Computed values

DFT (r2SCAN) gives cubic TiMnIrSi [F-43m] a net magnetic moment μ of 0.00 Bohr magnetons per atom.